When CuFe2Ni [No. 123] is calculated with MACE-MPA-0 (machine-learned potential), the ΔHf is 0.05 eV per atom.

We ran r2SCAN+rVV10 on CaIn2Te4 [No. 166] and found that its crystallographic density Dx is 5.09 g/cm^3, its formation energy with respect to competing phases is 41 meV per atom and its cohesive energy Ec is 3.31 eV per atom.

We ran PBEsol+DMFT at 600 K on CrCsSe2 [No. 166] (double counting: following, kelvin: 600) and found that its smaller of the magnetic-ion shares of the valence and conduction band edge states in DMFT, taken as 0 when no gap exists or a wide band sets it is 44 % and its DMFT lasting moment m averaged over the Cr sites is 3.3 μB.

We ran DFT (r2SCAN) on lithium metathiogermanate (Li2GeS3) [No. 36] and found that its ΔHf is -1.00 eV per atom.